When LaNiBi (space group F$\bar{4}$3m) is calculated with DFT (LDA), the lowest optical phonon at the zone centre (negative if imaginary) is 122.3 cm⁻¹.